Calculated properties

r²SCAN+U gives Na2NiCoF6 [P2_1/c] a quadrupole coupling size (Ni) of 0.614 MHz, a highest NQR line (Ni) of 0.326 MHz, a field gradient Vzz (Co) of 9.57 ×10²¹ V/m², a field gradient's asymmetry (Co) of 0.29, a quadrupole coupling size (Co) of 97.2 MHz and a highest NQR line (Co) of 20.6 MHz.